{"formula": "CuBi2Sb2", "sg": "R-3m, rhombohedral", "xc": "r²SCAN+D4", "unit cell volume (hexagonal axes, Z = 3) [Å³]": 416.4}
{"formula": "CsCl-type MgAg", "xc": "PBEsol", "cell volume V [Å³]": 35.36, "number of formula units Z": 1}
{"formula": "CuS", "sg": "P42/mmc, tetragonal", "xc": "PBE", "volume of the conventional unit cell (Z = 2) [Å³]": 73.51}
{"formula": "stannite-type Cu2HgSiTe4", "xc": "r²SCAN", "unit cell volume (16 atoms) [Å³]": 448.1, "volume per atom [Å³]": 28.01}
{"formula": "SrTaNb2C6", "sg": "Cm", "xc": "PBE", "unit cell volume [Å³]": 254.1, "number of atoms in the cell": 20, "volume per atom [Å³]": 12.71}
{"formula": "Mg3Ir2PdIn3", "sg": "P-62m, hexagonal", "xc": "SevenNet-l3i5 (machine-learned potential)", "unit cell volume [Å³]": 161.5, "number of atoms in the cell": 9}
{"formula": "AgAl", "sg": "Pmma, orthorhombic", "xc": "r²SCAN", "unit-cell volume (Z = 2) [Å³]": 65.33}
{"formula": "Ru9Zn7Sb8", "sg": "Fm-3m, cubic", "xc": "r²SCAN", "cell volume [Å³]": 1687, "number of atoms in the cell": 96}
{"formula": "Ta2N", "sg": "R-3m, rhombohedral", "xc": "PBEsol", "volume of the conventional unit cell (hexagonal axes, Z = 3) [Å³]": 118.5}
{"formula": "NbP", "sg": "P-6m2, hexagonal", "xc": "PBE+rVV10L", "unit cell volume [Å³]": 32.08, "number of atoms in the cell": 2}
{"formula": "Pt2Al3", "sg": "P-3m1", "xc": "PBE", "volume of the unit cell [Å³]": 81.52, "number of atoms in the cell": 5}
{"formula": "YZnSn2", "sg": "P4/nmm, tetragonal", "xc": "PBEsol", "cell volume [Å³]": 179.2, "number of atoms in the cell": 8}
{"formula": "BaAg2C4", "sg": "P4/mmm, tetragonal", "xc": "r²SCAN+rVV10", "volume of the unit cell [Å³]": 177.7, "number of atoms in the cell": 7, "volume per atom [Å³]": 25.38}
{"formula": "CoFe", "sg": "C2/m, monoclinic", "xc": "PET-OMat-S (machine-learned potential)", "conventional cell volume [Å³]": 273.5, "number of atoms in the cell": 24}
{"formula": "Zr3B4Bi2", "sg": "P-3m1, trigonal", "xc": "r²SCAN+rVV10", "unit cell volume [Å³]": 145.1, "number of formula units Z": 1}
{"formula": "CSi7", "sg": "Pmm2, orthorhombic", "xc": "r²SCAN", "cell volume [Å³]": 138.2, "number of atoms in the cell": 8}
{"formula": "2H-SiC", "xc": "PBEsol", "unit cell volume (4 atoms) [Å³]": 41.58, "volume per atom [Å³]": 10.40}
{"formula": "LuCr4Mn3O12", "sg": "Im-3, cubic", "xc": "PBE+U", "cell volume V (Z = 2) [Å³]": 415.2}
{"formula": "Ba3Au4Bi4", "sg": "Immm, orthorhombic", "xc": "r²SCAN+rVV10", "volume of the unit cell (Z = 2) [Å³]": 685.3}
{"formula": "SrNiGe3", "sg": "I4mm, tetragonal", "xc": "LDA", "cell volume (10 atoms) [Å³]": 180.5}
{"formula": "MgLi2Sn", "sg": "Fm-3m, cubic", "xc": "PET-OMat-S (machine-learned potential)", "unit cell volume (16 atoms) [Å³]": 295.4}
{"formula": "Cu2SnS3", "sg": "Cc", "xc": "PBE0", "cell volume V (Z = 4) [Å³]": 487.4}
{"formula": "Y2RhIrSi4", "sg": "Amm2, orthorhombic", "xc": "r²SCAN", "unit cell volume (16 atoms) [Å³]": 284.5}
{"formula": "ZrTaAg8", "sg": "Cmmm", "xc": "MACE-MPA-0 (machine-learned potential)", "volume of the unit cell [Å³]": 366.8, "number of atoms in the cell": 20, "volume per atom [Å³]": 18.34}
{"formula": "ZnO", "sg": "F-43m", "xc": "PBE", "volume of the conventional unit cell [Å³]": 98.57, "number of atoms in the cell": 8}
{"formula": "CuAu-I-type MnPd", "xc": "r²SCAN", "conventional cell volume [Å³]": 29.48, "number of atoms in the cell": 2, "volume per atom [Å³]": 14.74}
{"formula": "In2TeSe4", "sg": "I4/m, tetragonal", "xc": "r²SCAN+rVV10", "volume of the unit cell (14 atoms) [Å³]": 400.3, "volume per atom [Å³]": 28.59}
{"formula": "HgUO4", "sg": "R-3m, rhombohedral", "xc": "r²SCAN+rVV10", "unit cell volume (hexagonal axes) [Å³]": 232.4, "number of formula units Z": 3}
{"formula": "NaBrO4", "sg": "I41/a, tetragonal", "xc": "r²SCAN", "unit cell volume (Z = 4) [Å³]": 321.8}
{"formula": "Sc3Hf3MnTe2", "sg": "P-62m", "xc": "r²SCAN+rVV10", "remark": "doubtful", "unit-cell volume [Å³]": 193.7, "number of atoms in the cell": 9}
{"formula": "Na2BaIrO4", "sg": "I-4m2", "xc": "HSE06", "volume of the unit cell (Z = 2) [Å³]": 250.0}
{"formula": "Ta3Rh", "sg": "Pm-3n, cubic", "xc": "MS2", "unit cell volume (8 atoms) [Å³]": 133.5}